Tl3Pu3HfTe8 (space group #166) by r2SCAN+rVV10 -> absolute local spin moment on Pu including SOC 4.80 Bohr magnetons
Pb2PtPuO6 (space group #12) by r2SCAN+U -> absolute local spin moment on Pt including SOC 0.18 Bohr magnetons, absolute local spin moment on Pu including SOC 2.43 Bohr magnetons
CuCrHfS4 (space group #11) by DFT-r2SCAN -> absolute local spin moment on Cr including SOC 2.77 Bohr magnetons, total spin moment M_spin with spin–orbit coupling (SOC) 2.90 μB per formula unit
FeCo6Pt (space group #12) by DFT-r2SCAN -> absolute local spin moment on Fe including SOC 2.93 Bohr magnetons, absolute local spin moment on Co including SOC 1.98 Bohr magnetons, absolute local spin moment on Pt including SOC 0.40 Bohr magnetons, total spin moment M_spin with spin–orbit coupling (SOC) 14.42 μB per formula unit
Ta2VTe6 (space group #12) by r2SCAN+rVV10 -> absolute local spin moment on V including SOC 2.13 Bohr magnetons
KCdPu2Br8 (space group P2/m) by r2SCAN+rVV10 -> absolute local spin moment on Pu including SOC 5.01 Bohr magnetons, total spin moment M_spin with spin–orbit coupling (SOC) 10.72 μB per formula unit
LiAc2TcO6 (space group #14) by DFT-r2SCAN -> absolute local spin moment on Tc including SOC 1.03 Bohr magnetons
MgPd6Pt (space group #123) by DFT-r2SCAN -> absolute local spin moment on Pt including SOC 0.00 Bohr magnetons, total spin moment M_spin with spin–orbit coupling (SOC) 0.00 μB per formula unit
Rb2YPaSe4 (space group #10) by r2SCAN+rVV10 -> absolute local spin moment on Pa including SOC 1.22 Bohr magnetons
Cs3Ag2NpBr9 (space group P-3m1) by r2SCAN+U -> absolute local spin moment on Np including SOC 2.91 Bohr magnetons
FeAu5 (space group P-62m) by DFT-r2SCAN -> absolute local spin moment on Fe including SOC 3.41 Bohr magnetons, total spin moment M_spin with spin–orbit coupling (SOC) 3.48 μB per formula unit
rock-salt MnTe by r2SCAN+rVV10 -> absolute local spin moment on Mn including SOC 4.38 Bohr magnetons